Simulation summary

With DFT (r2SCAN), we obtain for Sc5Mg4Ti (P4/mmm) a ΔE_hull of 38 meV atom⁻¹, a crystal binding energy relative to isolated atoms of 3.16 eV/atom, a DOS at the Fermi level of 0.78 per eV per atom, a bare electronic specific heat coefficient γ of 18.5 mJ/(mol K²) and a ρ of 2.69 g/cc.
Calculations on NbRuGe (Pnma) with DFT (r2SCAN) yield a ΔE_hull of 12 meV atom⁻¹, a crystal binding energy relative to isolated atoms of 6.00 eV/atom, a DOS at the Fermi level of 0.73 per eV per atom, a bare electronic specific heat coefficient γ of 5.16 mJ/(mol K²) and a ρ of 9.54 g/cc.
Calculations on La2In3Si (Pmm2) with DFT (r2SCAN) yield a ΔE_hull of 63 meV atom⁻¹, a crystal binding energy relative to isolated atoms of 3.91 eV/atom, a DOS at the Fermi level of 0.42 per eV per atom, a bare electronic specific heat coefficient γ of 6.00 mJ/(mol K²) and a ρ of 6.54 g/cc.
With r2SCAN+rVV10, we obtain for Na2HfSnSe4 (P2/m) a ΔE_hull of 46 meV atom⁻¹, a crystal binding energy relative to isolated atoms of 4.12 eV/atom, a DOS at the Fermi level of 0.03 per eV per atom, a bare electronic specific heat coefficient γ of 0.64 mJ/(mol K²), a ρ of 5.61 g/cc and a formation enthalpy with spin-orbit coupling of -1.216 eV/atom.
Calculations on La2Mg4IrAu (Amm2) with DFT (r2SCAN) yield a ΔE_hull of 1 meV atom⁻¹, a crystal binding energy relative to isolated atoms of 3.68 eV/atom, a DOS at the Fermi level of 0.52 per eV per atom, a bare electronic specific heat coefficient γ of 9.76 mJ/(mol K²), a ρ of 6.67 g/cc and a formation enthalpy with spin-orbit coupling of -0.528 eV/atom.
Calculations on MoAl (Fd-3m) with DFT (r2SCAN) yield a ΔE_hull of 82 meV atom⁻¹, a crystal binding energy relative to isolated atoms of 4.85 eV/atom, a DOS at the Fermi level of 0.23 per eV per atom, a bare electronic specific heat coefficient γ of 1.10 mJ/(mol K²) and a ρ of 6.86 g/cc.
Calculations on Na3ScPa2Te6 (C2/m) with r2SCAN+rVV10 yield a ΔE_hull of 28 meV atom⁻¹, a crystal binding energy relative to isolated atoms of 4.19 eV/atom, a DOS at the Fermi level of 0.55 per eV per atom, a bare electronic specific heat coefficient γ of 15.5 mJ/(mol K²), a ρ of 6.10 g/cc and a formation enthalpy with spin-orbit coupling of -1.156 eV/atom.
Calculations on YCu4Au (F-43m) with DFT (r2SCAN) yield a ΔE_hull of 0.0 meV atom⁻¹, a crystal binding energy relative to isolated atoms of 4.20 eV/atom, a DOS at the Fermi level of 0.55 per eV per atom, a bare electronic specific heat coefficient γ of 7.80 mJ/(mol K²), a ρ of 10.16 g/cc and a formation enthalpy with spin-orbit coupling of -0.353 eV/atom.